First-principles data

formula & space group & theory & remark & result \\
\hline
RuCo$_3$Cu$_2$ & Pmmm & DFT-PBEsol & - & cell volume V 67.85 Å³; number of formula units Z 1 \\
NaYPo2 & R-3m & TM & - & unit cell volume (hexagonal axes, 12 atoms) 395.0 Å³ \\
SrPdTe & Fdd2 & MACE-MPA-0 (machine-learned potential) & - & conventional cell volume (24 atoms) 677.6 Å³ \\
CoNi$_2$Ga & P4/mmm & PET-OMat-S (machine-learned potential) & - & unit cell volume 45.81 Å³; number of atoms in the cell 4 \\
ScInS$_2$ & R$\bar{3}$m & optB86b-vdW & - & unit cell volume (hexagonal axes, Z = 3) 267.0 Å³ \\
Ta$_3$Co$_4$Ge$_4$ & Immm & DFT-PBEsol & - & volume of the unit cell 297.5 Å³; number of atoms in the cell 22 \\
FrNb$_3$O$_6$ & R$\bar{3}$ & r2SCAN+rVV10 & - & cell volume V (hexagonal axes) 1037 Å³; number of atoms in the cell 60; volume per atom 17.28 Å³ \\
B2 PdMn & Pm-3m & DFT-PBEsol & not the ground state & cell volume 28.96 Å³; number of atoms in the cell 2 \\
AuGa2 & Fm-3m & AM05 & - & volume of the unit cell (12 atoms) 224.5 Å³; volume per atom 18.71 Å³ \\
IrNi6Ag & P4/mmm & DFT-r2SCAN & doubtful & unit cell volume 95.32 Å³; number of formula units Z 1 \\
hexagonal GST-147 & P$\bar{3}$m1 & r2SCAN+rVV10 & - & cell volume V 381.4 Å³; number of formula units Z 1 \\
MgCd6O7 & C2/m & DFT-PBEsol & - & conventional cell volume 351.3 Å³; number of formula units Z 2 \\
In$_3$PAs$_2$ & P3m1 & PBE+D3 & - & unit cell volume (Z = 1) 168.8 Å³ \\
MoCrO4 & Cmmm & SevenNet-l3i5 (machine-learned potential) & doubtful: it relaxed to a cell whose proportions differ from the given one's by over 8% & unit cell volume 133.8 Å³; number of formula units Z 2 \\
tetragonal Pd2VHfSi4 & P4/mmm & PET-MAD-S 1.6 (machine-learned potential) & - & conventional cell volume 113.0 Å³; number of formula units Z 1 \\
La3Ti2N3O4 & Immm & MACE-MPA-0 (machine-learned potential) & - & volume of the conventional unit cell 322.6 Å³; number of atoms in the cell 24; volume per atom 13.44 Å³ \\